Simulation summary

crystal, space group, functional, result
W2NbC, No. 63, r²SCAN, volume of the conventional unit cell 214.6 Å³; number of atoms in the cell 16; volume per atom 13.41 Å³
Ag5Zr, No. 189, PBEsol, volume of the conventional unit cell 104.4 Å³; number of formula units Z 1; volume per atom 17.39 Å³
LuRu4B4, I41/acd, r²SCAN, volume of the conventional unit cell 820.1 Å³; number of formula units Z 8
HfGa2ZnS6, No. 162, r2SCAN+rVV10, volume of the conventional unit cell 186.5 Å³; number of atoms in the cell 10
WV2S6, C2/m, rev-vdW-DF2, volume of the conventional unit cell 315.0 Å³; number of formula units Z 2
LaYNi8Ge2, Immm, r2SCAN+rVV10, volume of the conventional unit cell 335.1 Å³; number of formula units Z 2
ordered AuBr0.5Cl0.5, No. 109, r²SCAN, volume of the conventional unit cell 441.0 Å³; number of atoms in the cell 16; volume per atom 27.56 Å³
TlRbTe2, No. 82, r2SCAN+rVV10, volume of the conventional unit cell (Z = 8) 1156 Å³
AgBaP, No. 63, MACE-MPA-0 (machine-learned potential), volume of the conventional unit cell 315.9 Å³; number of atoms in the cell 12; volume per atom 26.33 Å³
AlB2N3, No. 44, SG4, volume of the conventional unit cell 86.28 Å³; number of atoms in the cell 12; volume per atom 7.190 Å³
rock-salt YP, Fm-3m, LAK, volume of the conventional unit cell (8 atoms) 188.3 Å³
MgTaRh2, I4/mmm, vdW-DF-cx, volume of the conventional unit cell 121.8 Å³; number of atoms in the cell 8; volume per atom 15.23 Å³